At the HSE06 hybrid DFT level, a gold substitutional on silicon in amorphous Si40N40O20 (mean across sites) (remark: this method missed its lab check in oxides; a learned potential made the glass; only 3 of 6 sites gave a value) shows a vertical level above valence band (charge 0 to -1) of 2.61 eV, a vertical level below conduction band (charge 0 to -1) of 2.26 eV, a vertical level above valence band (charge -1 to 0) of 0.75 eV and a vertical level below conduction band (charge -1 to 0) of 4.13 eV.
At the HSE06 hybrid DFT level, a hydrogen substitutional on oxygen in amorphous Si36.36O45.45N18.18 (mean across sites) (remark: this method missed its lab check in oxides; a learned potential made the glass; HSE06 spreads holes too much in silica; only 2 of 6 sites gave a value) shows a vertical level above valence band (charge -1 to 0) of 1.22 eV and a vertical level below conduction band (charge -1 to 0) of 3.98 eV.
According to HSE06 hybrid DFT, the nitrogen interstitial in amorphous Te33.33O66.67 (mean across sites) (remark: this method missed its lab check; a learned potential made the glass; only 2 of 6 sites gave a value) has a vertical level above valence band (charge -3 to -2) of 0.26 eV and a vertical level below conduction band (charge -3 to -2) of 3.65 eV.
At the HSE06 hybrid DFT level, a nickel substitutional on aluminum in amorphous Al50N50 (mean across sites) (remark: this method missed its lab check in oxides; a learned potential made the glass; only 3 of 6 sites gave a value) shows a vertical level above valence band (charge -1 to 0) of 0.42 eV and a vertical level below conduction band (charge -1 to 0) of 3.16 eV.
At the HSE06 hybrid DFT level, Sc on La's site in amorphous La2O3 (mean over sites) (remark: this method missed its lab check; a learned potential made the glass) shows a vertical level above valence band (charge +1 to 0) of 2.18 eV and a vertical level below conduction band (charge +1 to 0) of 2.58 eV.
At the HSE06 hybrid DFT level, a zirconium substitutional on tantalum in amorphous Ta28.57O71.43 (mean across sites) (remark: this method missed its lab check; a learned potential made the glass) shows a vertical level above valence band (charge 0 to -1) of 2.64 eV and a vertical level below conduction band (charge 0 to -1) of 2.24 eV.
According to HSE06 hybrid DFT, Fe on Si's site in amorphous Si3N4 (mean over sites) (remark: this method missed its lab check in oxides; a learned potential made the glass; only 2 of 6 sites gave a value) has a vertical level above valence band (charge +1 to 0) of 1.53 eV, a vertical level below conduction band (charge +1 to 0) of 2.76 eV, a vertical level above valence band (charge -3 to -2) of 2.94 eV and a vertical level below conduction band (charge -3 to -2) of 1.21 eV.
According to HSE06 hybrid DFT, La on Zr's site in amorphous ZrSiO4 (mean over sites) (remark: this method missed its lab check; a learned potential made the glass) has a vertical level above valence band (charge 0 to -1) of 3.34 eV, a vertical level below conduction band (charge 0 to -1) of 2.22 eV, a vertical level above valence band (charge -1 to 0) of 0.14 eV and a vertical level below conduction band (charge -1 to 0) of 5.43 eV.